First-principles data

We ran r2SCAN on AlCu7Y2 (P-4m2, tetragonal) and found that its colour CIELAB (L*) is 84, its colour CIELAB (a*) is 4, its colour CIELAB (b*) is 14 and its colour CIELAB (C*) is 14.